Simulation summary

When Y6CTe3S2 (#12) is calculated with r2SCAN, the Y 4d partial density of states at the Fermi level per eV per Y atom is 0.67, the C 2p partial density of states at the Fermi level per eV per C atom is 0.081, the Te 5s partial density of states at the Fermi level per eV per Te atom is 0.007, the Te 5p partial density of states at the Fermi level per eV per Te atom is 0.089 and the S 3p partial density of states at the Fermi level per eV per S atom is 0.050.
We ran r2SCAN on Al4AuAg3Y2 (#115) and found that its Y 4d partial density of states at the Fermi level per eV per Y atom is 0.95, its Ag 4d partial density of states at the Fermi level per eV per Ag atom is 0.071, its Au 5d partial density of states at the Fermi level per eV per Au atom is 0.12 and its Al 3p partial density of states at the Fermi level per eV per Al atom is 0.43.
We ran r2SCAN on ZnPt4Ti2Mg (#166) and found that its Ti 3d partial density of states at the Fermi level per eV per Ti atom is 1.18, its Pt 5d partial density of states at the Fermi level per eV per Pt atom is 0.40 and its Zn 3d partial density of states at the Fermi level per eV per Zn atom is 0.006.
When Co2ScSiB (#107) is calculated with r2SCAN, the Sc 3d partial density of states at the Fermi level per eV per Sc atom is 0.45, the Co 3d partial density of states at the Fermi level per eV per Co atom is 0.44, the Si 3p partial density of states at the Fermi level per eV per Si atom is 0.17 and the B 2p partial density of states at the Fermi level per eV per B atom is 0.11.
When LaFeAl3 (Pm-3m) is calculated with r2SCAN, the La 5d partial density of states at the Fermi level per eV per La atom is 0.38, the La 4f partial density of states at the Fermi level per eV per La atom is 0.050, the Fe 3d partial density of states at the Fermi level per eV per Fe atom is 0.45 and the Al 3p partial density of states at the Fermi level per eV per Al atom is 0.089.
We ran r2SCAN on TbPt2Ge2 (P4/nmm) and found that its Tb 5d partial density of states at the Fermi level per eV per Tb atom is 0.72, its Pt 5d partial density of states at the Fermi level per eV per Pt atom is 0.37, its Ge 4s partial density of states at the Fermi level per eV per Ge atom is 0.084 and its Ge 4p partial density of states at the Fermi level per eV per Ge atom is 0.34.
When Au6Ag2Pt (#12) is calculated with r2SCAN, the Pt 5d partial density of states at the Fermi level per eV per Pt atom is 0.43, the Ag 4d partial density of states at the Fermi level per eV per Ag atom is 0.051 and the Au 5d partial density of states at the Fermi level per eV per Au atom is 0.086.
When Bi2PtCs5 (#166) is calculated with r2SCAN+rVV10, the Pt 5d partial density of states at the Fermi level per eV per Pt atom is 1.00, the Bi 6s partial density of states at the Fermi level per eV per Bi atom is 0.004 and the Bi 6p partial density of states at the Fermi level per eV per Bi atom is 1.09.
When Mn2O2Se (I4/mmm) is calculated with r2SCAN, the Mn 3d partial density of states at the Fermi level per eV per Mn atom is 0.22, the O 2p partial density of states at the Fermi level per eV per O atom is 0.14 and the Se 4p partial density of states at the Fermi level per eV per Se atom is 0.36.
When Pu2NiCsSe4 (#63) is calculated with r2SCAN+rVV10, the Ni 3d partial density of states at the Fermi level per eV per Ni atom is 1.31, the Pu 6d partial density of states at the Fermi level per eV per Pu atom is 0.081, the Pu 5f partial density of states at the Fermi level per eV per Pu atom is 0.44 and the Se 4p partial density of states at the Fermi level per eV per Se atom is 0.055.
We ran r2SCAN+rVV10 on Bi2Au2Sb (#166) and found that its Au 5d partial density of states at the Fermi level per eV per Au atom is 0.12, its Bi 6s partial density of states at the Fermi level per eV per Bi atom is 0.037, its Bi 6p partial density of states at the Fermi level per eV per Bi atom is 0.65, its Sb 5s partial density of states at the Fermi level per eV per Sb atom is 0.035 and its Sb 5p partial density of states at the Fermi level per eV per Sb atom is 0.65.
When Y5Mn2Bi (I4/mcm) is calculated with r2SCAN, the Y 4d partial density of states at the Fermi level per eV per Y atom is 0.88, the Mn 3d partial density of states at the Fermi level per eV per Mn atom is 0.38, the Bi 6s partial density of states at the Fermi level per eV per Bi atom is 0.009 and the Bi 6p partial density of states at the Fermi level per eV per Bi atom is 0.15.
We ran r2SCAN on FeMoZr (#38) and found that its Zr 4d partial density of states at the Fermi level per eV per Zr atom is 0.69, its Mo 4d partial density of states at the Fermi level per eV per Mo atom is 0.61 and its Fe 3d partial density of states at the Fermi level per eV per Fe atom is 0.55.
We ran r2SCAN on NiY2Ge4 (#38) and found that its Y 4d partial density of states at the Fermi level per eV per Y atom is 0.39, its Ni 3d partial density of states at the Fermi level per eV per Ni atom is 0.37, its Ge 4s partial density of states at the Fermi level per eV per Ge atom is 0.031 and its Ge 4p partial density of states at the Fermi level per eV per Ge atom is 0.22.
We ran r2SCAN on YbZnPb (P63mc) and found that its Yb 5d partial density of states at the Fermi level per eV per Yb atom is 0.21, its Yb 4f partial density of states at the Fermi level per eV per Yb atom is 0.31, its Zn 3d partial density of states at the Fermi level per eV per Zn atom is 0.004, its Pb 6s partial density of states at the Fermi level per eV per Pb atom is 0.008 and its Pb 6p partial density of states at the Fermi level per eV per Pb atom is 0.12.
When ReAmRa2O6 (#225) is calculated with r2SCAN, the Ra 6d partial density of states at the Fermi level per eV per Ra atom is 0.039, the Am 6d partial density of states at the Fermi level per eV per Am atom is 0.069, the Am 5f partial density of states at the Fermi level per eV per Am atom is 0.65, the Re 5d partial density of states at the Fermi level per eV per Re atom is 0.85 and the O 2p partial density of states at the Fermi level per eV per O atom is 0.10.
When Sn3Ir2RhMg3 (#189) is calculated with r2SCAN, the Rh 4d partial density of states at the Fermi level per eV per Rh atom is 0.46, the Ir 5d partial density of states at the Fermi level per eV per Ir atom is 0.60, the Sn 5s partial density of states at the Fermi level per eV per Sn atom is 0.073 and the Sn 5p partial density of states at the Fermi level per eV per Sn atom is 0.44.
When GaNiLaN (#129) is calculated with r2SCAN, the La 5d partial density of states at the Fermi level per eV per La atom is 0.30, the La 4f partial density of states at the Fermi level per eV per La atom is 0.052, the Ni 3d partial density of states at the Fermi level per eV per Ni atom is 0.46, the Ga 4s partial density of states at the Fermi level per eV per Ga atom is 0.073, the Ga 4p partial density of states at the Fermi level per eV per Ga atom is 0.26 and the N 2p partial density of states at the Fermi level per eV per N atom is 0.13.
We ran r2SCAN on Zr2Pt9Ga (P4/mmm) and found that its Zr 4d partial density of states at the Fermi level per eV per Zr atom is 0.083, its Pt 5d partial density of states at the Fermi level per eV per Pt atom is 0.38, its Ga 4s partial density of states at the Fermi level per eV per Ga atom is 0.008 and its Ga 4p partial density of states at the Fermi level per eV per Ga atom is 0.063.
We ran r2SCAN on CuPdMgSr (#160) and found that its Sr 4d partial density of states at the Fermi level per eV per Sr atom is 0.50, its Pd 4d partial density of states at the Fermi level per eV per Pd atom is 0.13 and its Cu 3d partial density of states at the Fermi level per eV per Cu atom is 0.057.
We ran r2SCAN on Ag2Zn (I4/mmm) and found that its Ag 4d partial density of states at the Fermi level per eV per Ag atom is 0.038 and its Zn 3d partial density of states at the Fermi level per eV per Zn atom is 0.005.
We ran r2SCAN on PdNi2Sb (#59) and found that its Ni 3d partial density of states at the Fermi level per eV per Ni atom is 0.77, its Pd 4d partial density of states at the Fermi level per eV per Pd atom is 0.33, its Sb 5s partial density of states at the Fermi level per eV per Sb atom is 0.078 and its Sb 5p partial density of states at the Fermi level per eV per Sb atom is 0.37.
We ran r2SCAN on Al4CoSc (#63) and found that its Sc 3d partial density of states at the Fermi level per eV per Sc atom is 0.52, its Co 3d partial density of states at the Fermi level per eV per Co atom is 0.58 and its Al 3p partial density of states at the Fermi level per eV per Al atom is 0.19.
We ran r2SCAN on Nb2Y2C3 (#12) and found that its Y 4d partial density of states at the Fermi level per eV per Y atom is 0.47, its Nb 4d partial density of states at the Fermi level per eV per Nb atom is 0.70 and its C 2p partial density of states at the Fermi level per eV per C atom is 0.12.
When Fe2CoRuP2 (Pmc21) is calculated with r2SCAN, the Fe 3d partial density of states at the Fermi level per eV per Fe atom is 0.78, the Co 3d partial density of states at the Fermi level per eV per Co atom is 0.55, the Ru 4d partial density of states at the Fermi level per eV per Ru atom is 0.77 and the P 3p partial density of states at the Fermi level per eV per P atom is 0.089.
We ran r2SCAN+rVV10 on AlAu2BaSe4 (#23) and found that its Ba 5d partial density of states at the Fermi level per eV per Ba atom is 0.035, its Au 5d partial density of states at the Fermi level per eV per Au atom is 0.32, its Al 3p partial density of states at the Fermi level per eV per Al atom is 0.039 and its Se 4p partial density of states at the Fermi level per eV per Se atom is 0.34.
We ran r2SCAN on jacutingaite (Pt2HgSe3) and found that its Hg 5d partial density of states at the Fermi level per eV per Hg atom is 0.011, its Pt 5d partial density of states at the Fermi level per eV per Pt atom is 0.088 and its Se 4p partial density of states at the Fermi level per eV per Se atom is 0.095.
We ran r2SCAN on SrSn2 (Fd-3m) and found that its Sr 4d partial density of states at the Fermi level per eV per Sr atom is 0.17, its Sn 5s partial density of states at the Fermi level per eV per Sn atom is 0.079 and its Sn 5p partial density of states at the Fermi level per eV per Sn atom is 0.26.
We ran r2SCAN on Sn2ZnAgBa (#119) and found that its Ba 5d partial density of states at the Fermi level per eV per Ba atom is 0.39, its Ag 4d partial density of states at the Fermi level per eV per Ag atom is 0.063, its Zn 3d partial density of states at the Fermi level per eV per Zn atom is 0.009, its Sn 5s partial density of states at the Fermi level per eV per Sn atom is 0.026 and its Sn 5p partial density of states at the Fermi level per eV per Sn atom is 0.43.
We ran r2SCAN+rVV10 on U3BiRb3Se8 (#166) and found that its Bi 6s partial density of states at the Fermi level per eV per Bi atom is 0.00, its Bi 6p partial density of states at the Fermi level per eV per Bi atom is 0.007, its U 6d partial density of states at the Fermi level per eV per U atom is 0.11, its U 5f partial density of states at the Fermi level per eV per U atom is 0.86 and its Se 4p partial density of states at the Fermi level per eV per Se atom is 0.058.
When YMgIr (P-62m) is calculated with r2SCAN, the Y 4d partial density of states at the Fermi level per eV per Y atom is 0.52 and the Ir 5d partial density of states at the Fermi level per eV per Ir atom is 0.27.
We ran r2SCAN on Mg2Pd8As (Immm) and found that its Pd 4d partial density of states at the Fermi level per eV per Pd atom is 0.23, its As 4s partial density of states at the Fermi level per eV per As atom is 0.058 and its As 4p partial density of states at the Fermi level per eV per As atom is 0.48.